Computed values

r2SCAN + SOC gives holes in the valence band of Sr₂CaBN₃ (P4/mmm) a Seebeck coefficient at 600 K and a carrier concentration of 1e+18 cm⁻³ of 666 uV/K, a Seebeck coefficient at 600 K and a carrier concentration of 1e+19 cm⁻³ of 468 uV/K, a Seebeck coefficient at 600 K and a carrier concentration of 1e+20 cm⁻³ of 270 uV/K and a Seebeck coefficient at 600 K and a carrier concentration of 1e+21 cm⁻³ of 84 uV/K.
HSE06 + SOC predicts that conduction-band electrons in MoO₂F₂ (molybdenum dioxydifluoride) (Pmc2₁) has a Seebeck coefficient at 600 K and a carrier concentration of 1e+18 cm⁻³ of -671 uV/K, a Seebeck coefficient at 600 K and a carrier concentration of 1e+19 cm⁻³ of -472 uV/K, a Seebeck coefficient at 600 K and a carrier concentration of 1e+20 cm⁻³ of -274 uV/K and a Seebeck coefficient at 600 K and a carrier concentration of 1e+21 cm⁻³ of -82 uV/K.